Computed values

Calculations on AlIn3O6 (R-3) with r2SCAN yield a magnetic moment of 0.0 μB/atom.
Calculations on Fe3Mo2Si (P63/mmc) with r2SCAN yield a magnetic moment of 1.2 μB/atom.
Calculations on BiO3Tl (R3c) with HSE06 yield a magnetic moment of 0.0 μB/atom.
With PBEsol, we obtain for wolframite-type MoNiO4 a magnetic moment of 0.3 μB/atom.